Calculated properties

[HSE06] zinc-blende SiGe [F-43m], C on Si's site next to a vacancy of Si, an ordered alloy (remark: C_Si–v_Si(+2) can rearrange into a lower defect; C_Si–v_Si can rearrange into a lower defect; at or just beyond a band edge in HSE06): (+1/+2) CTL above the VBM = -0.07 eV, (+1/+2) CTL below the CBM = 1.16 eV
[r2SCAN+rVV10 with HSE06 band edges] strontium yttrium sulfide (SrY₂S₄) [Cmcm], Li dopant on a Sr site (Li_Sr): (−1/+1) CTL above the VBM = 0.82 eV, (−1/+1) CTL below the CBM = 1.42 eV
[HSE06] magnesium niobium oxide (Mg₄Nb₂O₉) [P3̄c1], interstitial O (Oᵢ): (+2/+3) CTL above the VBM = 0.15 eV, (+2/+3) CTL below the CBM = 5.12 eV, (+1/+2) CTL above the VBM = 0.52 eV, (+1/+2) CTL below the CBM = 4.75 eV, (0/+1) CTL above the VBM = 1.01 eV, (0/+1) CTL below the CBM = 4.26 eV
[DD-RSH-CAM] magnesium zinc oxide (Mg₂ZnO₃) [P3̄m1], O-site vacancy (V_O), Wyckoff 2d, x = 1/3, y = 2/3, z = 0.83 (remark: further charges may be stable): (+1/+2) CTL above the VBM = 3.77 eV, (+1/+2) CTL below the CBM = 2.95 eV, (0/+1) CTL above the VBM = 4.21 eV, (0/+1) CTL below the CBM = 2.50 eV